Computed values

[r2SCAN+rVV10] BiO2 (space group C2/c): unit cell volume = 335.5 Å³, number of atoms in the cell = 24